- rhombohedral P3 Sn1 in R-3m, No. 166, V_P (q = 0) defect, P-rich: r2SCAN meta-GGA unrelaxed formation energy E_f 1.88 eV
- monoclinic Er1 Pm2 Te6 Tl3 in C2/m, No. 12, V_Tl (q = 0) defect, site 2a at 0 0 0, Tl-rich: r2SCAN+rVV10 unrelaxed formation energy E_f 0.72 eV
- epsilon-InSe, V_Se (q = 0) defect, site 2g at 0 0 0.34, Se-rich: r2SCAN+rVV10 unrelaxed formation energy E_f 3.05 eV, total moment difference (final − initial) 0.0 μB
- 3R-MoSeS in R3m, neutral Mo vacancy, Mo-rich: r2SCAN+rVV10 unrelaxed formation energy E_f 6.78 eV, total moment difference (final − initial) 0.0 μB
- BiTa3O9 in P21/m, neutral Bi vacancy, Bi-rich: r2SCAN meta-GGA unrelaxed formation energy E_f 9.20 eV, total moment difference (final − initial) 1 μB
- tetradymite-type Bi2Te2Se in R-3m, No. 166, V_Se (q = 0) defect, Se-rich: r2SCAN+rVV10 unrelaxed formation energy E_f 2.43 eV, total moment difference (final − initial) 0.0 μB
- beta-Gd2Mo3O12 in P-42_1m, No. 113, V_O (q = 0) defect, site 8f at 0.0 0.23 0.7, O-rich: r2SCAN meta-GGA unrelaxed formation energy E_f 5.52 eV, total moment difference (final − initial) 0.0 μB
- Cu2MgO3 in Pmmn, neutral O vacancy, site 4e at 0.25 0.1 0.89, O-rich: r2SCAN meta-GGA unrelaxed formation energy E_f 3.66 eV, total moment difference (final − initial) 0.0 μB
- Bi2MnS4 in C2/m, neutral Bi vacancy, site 4i at 0.22 0 0.37, Bi-rich: r2SCAN meta-GGA unrelaxed formation energy E_f 3.46 eV, total moment difference (final − initial) 1 μB
- cubic O8 Si1 Sn6 in F-43m, No. 216, V_O (q = 0) defect, site 16e at 0.9 0.9 0.9, O-rich: r2SCAN meta-GGA (remark: Another defect let the crystal relax to a form that is 7 meV per atom lower, so the crystal is unstable at 0 K) unrelaxed formation energy E_f 4.17 eV, total moment difference (final − initial) 0.0 μB
- orthorhombic B1 F4 Rb1 in Pnma, No. 62, V_F (q = 0) defect, site 8d at 0.08 0.04 0.81, F-rich: r2SCAN meta-GGA unrelaxed formation energy E_f 6.68 eV, total moment difference (final − initial) 1 μB
- orthorhombic Nb1 Pd2 in Immm, No. 71, V_Pd (q = 0) defect, Pd-rich: r2SCAN meta-GGA unrelaxed formation energy E_f 2.40 eV, total moment difference (final − initial) 0.0 μB
- CaTi5O11 in Pnma, neutral Ti vacancy, site 8d at 0.23 0.58 0.5, Ti-rich: r2SCAN meta-GGA unrelaxed formation energy E_f 17.34 eV, total moment difference (final − initial) 2 μB
- tetragonal Ge3 W5 in I4/mcm, No. 140, V_W (q = 0) defect, site 4b at 0 0.5 0.25, W-rich: r2SCAN meta-GGA unrelaxed formation energy E_f 0.71 eV, total moment difference (final − initial) 0.0 μB
- RuIr3O8 in Immm, neutral O vacancy, site 4j at 0.5 0 0.31, O-rich: r2SCAN meta-GGA unrelaxed formation energy E_f 4.09 eV, total moment difference (final − initial) -0.7 μB
- roquesite (CuInS2), V_In (q = 0) defect, In-rich: r2SCAN meta-GGA unrelaxed formation energy E_f 3.58 eV
- CaAuIn in Pnma, neutral In vacancy, In-rich: r2SCAN meta-GGA unrelaxed formation energy E_f 1.83 eV
- Hf4CuP in P4/mcc, neutral Hf vacancy, Hf-rich: r2SCAN meta-GGA unrelaxed formation energy E_f 3.58 eV, total moment difference (final − initial) 0.0 μB
- Zn2TeSe in P3m1, neutral Se vacancy, Se-rich: r2SCAN+rVV10 unrelaxed formation energy E_f 4.62 eV, total moment difference (final − initial) 0.0 μB
- Mn3Pd5 in Cmmm, neutral Mn vacancy, site 2a at 0 0 0, Mn-rich: r2SCAN meta-GGA unrelaxed formation energy E_f 2.46 eV, total moment difference (final − initial) 5.1 μB
- orthorhombic Y2TiO5 in Pnma, No. 62, V_O (q = 0) defect, site 4c at 0.27 0.25 0.38, O-rich: r2SCAN meta-GGA unrelaxed formation energy E_f 6.11 eV, total moment difference (final − initial) 0.0 μB
- hexagonal Ga2 La1 in P6/mmm, No. 191, V_La (q = 0) defect, La-rich: r2SCAN meta-GGA unrelaxed formation energy E_f 4.33 eV
- NbAu2 in P6/mmm, neutral Au vacancy, Au-rich: r2SCAN meta-GGA unrelaxed formation energy E_f 1.89 eV, total moment difference (final − initial) 0.0 μB
- tetragonal Fe2 Ge2 Y1 in I4/mmm, No. 139, V_Fe (q = 0) defect, Fe-rich: r2SCAN meta-GGA unrelaxed formation energy E_f 1.17 eV, total moment difference (final − initial) -2.3 μB